[r2SCAN] Sr2H3I [P-3m1]: volume = 19.9 Å³ per atom
[r2SCAN + SOC] strontium zinc oxide (SrZnO2) [P3_121, #152], electrons in the conduction band: highest power factor over relaxation time (300 K) = 2.5 ×10¹⁰ W/(m K² s), highest power factor over relaxation time (600 K) = 7.1 ×10¹⁰ W/(m K² s), highest power factor over relaxation time (900 K) = 13 ×10¹⁰ W/(m K² s)
[r2SCAN+rVV10] cubic Pd(111) grown on rhombohedral BaSiF6(11-20) (remark: this method failed a lab check: work of separation): work of separation = 0.49 J/m²
[strained cells' levels (r2SCAN, without spin-orbit coupling)] Li3Zr4Ni4In3Pb [R3m, #160], temperature: 300, bands: hse06, carriers: electrons, doping: 19: electrons' deformation potential = 0.1 eV
[r2SCAN+rVV10] Sr8SbP4 [C2/m]: nearest neighbours (Sr–P) = 2.91 Å, nearest neighbours (Sr–Sb) = 3.34 Å
[r2SCAN] matlockite-type terbium oxychloride, evaluated at temperature T = 600 K: median speed (heat carriers along the worst direction) = 1.2 km/s, median lifetime (heat carriers along the worst direction) = 2.5 ps
[r2SCAN + SOC] CsBiMgTe3 (cesium bismuth magnesium telluride) [P2_1/m, #11]: valence spin splitting = 0.00 meV, valence spin splitting coefficient α = 0.00 eV Å, conduction spin splitting = 0.00 meV, conduction spin splitting coefficient α = 0.00 eV Å
[r2SCAN] Cs2RhAgH6 (cesium rhodium silver hydride) [P-3m1, #164]: nearest neighbours (Rh–H) = 1.67 Å, nearest neighbours (Ag–H) = 2.20 Å, nearest neighbours (Cs–H) = 3.19 Å
[r2SCAN+rVV10 with HSE06 band edges] Mg4ZnSe5 (magnesium zinc selenide) [R3m, #160], Zn-on-Mg antisite defect, 3a site (0, 0, 0.4), most favorable growth conditions for the defect: formation energy with Fermi level in mid gap = 0.02 eV
[r2SCAN+rVV10] Rh2SiSe3 [Pm, #6]: bulk modulus = 139 GPa
[r2SCAN] TiV2Rh9 [P4/mmm]: field gradient Vzz (Ti) = 0.19 ×10²¹ V/m², field gradient's asymmetry (Ti) = 0.00, quadrupole coupling size (Ti) = 1.13 MHz, highest NQR line (Ti) = 0.242 MHz, field gradient Vzz (V) = 0.00 ×10²¹ V/m²
[BEEF-vdW] intermetallic PtAu2Al [I4/mcm, #140]: volume = 16.8 Å³ per atom
[rVV10] tellurium hexafluoride (TeF6) [Im-3m, #229], at p = 8 GPa: lowest optical phonon at the zone centre (negative if imaginary) = -131.7 cm⁻¹
[vdW-DF3-opt2] Sc7Rh2Se2 (scandium rhodium selenide) [Imm2, #44], (010)-oriented surface, d_slab = 21.0 Å (remark: doubtful: it includes the strain energy of another functional's geometry): surface energy = 1.91 J/m²
[r2SCAN+rVV10] CeYBr5 (cerium yttrium bromide) [P2_1/m, #11]: net magnetic moment = 0.29 μB per atom
[r2SCAN] calcium zirconium oxide (CaZrO3) [R3c, #161], evaluated at temperature T = 600 K: median free path (heat carriers) = 20 nm, median speed (heat carriers) = 3.7 km/s, median lifetime (heat carriers) = 4.7 ps